Simulation summary

Task: estimate the r²SCAN+rVV10 result for C₈H₂₄F₆N₇NiP (P1̄, triclinic).
Answer: elastic constant C24 2.8 GPa, elastic constant C25 -1.4 GPa, elastic constant C26 2.5 GPa, elastic constant C34 -0.3 GPa, elastic constant C35 0.0 GPa and elastic constant C36 -2.5 GPa

Q: What does r2SCAN give for SrLaAl3O7 (Cmm2)?
A: The elastic constant C11 is 207 GPa, the elastic constant C12 is 71.9 GPa, the elastic constant C13 is 66.5 GPa, the elastic constant C22 is 241 GPa, the elastic constant C23 is 80.2 GPa and the elastic constant C33 is 191 GPa.

Task: estimate the r²SCAN+rVV10 result for BaYAgSe3 (P21/m).
Answer: elastic constant C44 27.0 GPa, elastic constant C55 20.0 GPa, elastic constant C66 39.5 GPa, elastic constant C15 -7.4 GPa, elastic constant C25 0.3 GPa and elastic constant C35 0.6 GPa

Q: What does r²SCAN+rVV10 give for Sn4S5 (I4/m)?
A: The elastic constant C16 is -13.8 GPa.

Q: What does r²SCAN+U give for CaTiO₅P (C2/c, monoclinic)?
A: The elastic constant C11 is 182 GPa, the elastic constant C12 is 64.2 GPa, the elastic constant C13 is 49.4 GPa, the elastic constant C22 is 281 GPa, the elastic constant C23 is 86.8 GPa and the elastic constant C33 is 194 GPa.

Task: estimate the r2SCAN result for HfTiSbP (P63mc).
Answer: elastic constant C11 195 GPa, elastic constant C12 73.6 GPa, elastic constant C13 91.7 GPa, elastic constant C33 210 GPa and elastic constant C44 117 GPa

Q: What does r²SCAN+U give for V₇O₁₃ (P1, triclinic)?
A: The elastic constant C24 is -0.3 GPa, the elastic constant C25 is -10.9 GPa, the elastic constant C26 is -16.9 GPa, the elastic constant C34 is -6.0 GPa, the elastic constant C35 is 0.3 GPa and the elastic constant C36 is 2.8 GPa.

Q: What does r²SCAN+rVV10 give for Pd₃As₂S₈ (P3̄m1, trigonal)?
A: The elastic constant C11 is 31.8 GPa, the elastic constant C12 is 11.6 GPa, the elastic constant C13 is 16.3 GPa, the elastic constant C33 is 37.8 GPa, the elastic constant C44 is 14.3 GPa and the elastic constant C14 is 1.9 GPa.

Q: What does r²SCAN+rVV10 give for SnY₂Sb (Cmcm, orthorhombic)?
A: The elastic constant C44 is 19.9 GPa, the elastic constant C55 is 76.3 GPa and the elastic constant C66 is 30.4 GPa.

Q: What does r2SCAN give for La3AuSiS7 (P63)?
A: The elastic constant C11 is 114 GPa, the elastic constant C12 is 40.4 GPa, the elastic constant C13 is 46.3 GPa, the elastic constant C33 is 116 GPa and the elastic constant C44 is 32.9 GPa.

Task: estimate the r²SCAN+rVV10 and r²SCAN result for Se₃S₂ (Cc, monoclinic).
Answer: elastic constant C46 2.1 GPa

Task: estimate the r²SCAN+rVV10 result for C₁₀H₈CuN₂O₆PV (P1̄, triclinic).
Answer: elastic constant C11 50.9 GPa, elastic constant C12 15.1 GPa, elastic constant C13 19.6 GPa, elastic constant C22 41.6 GPa, elastic constant C23 13.3 GPa and elastic constant C33 29.8 GPa